DFT results

Crystal	Symmetry	Functional	Energy above hull [meV/atom]	Cohesive energy [eV/atom]	States at Fermi level [per eV per atom]	Unenhanced Sommerfeld coefficient [mJ/(mol K²)]	Density [g/cm³]
monoclinic In₂Mg₃Ba₂	No. 12	DFT (r2SCAN)	64	2.32	0.49	8.12	4.18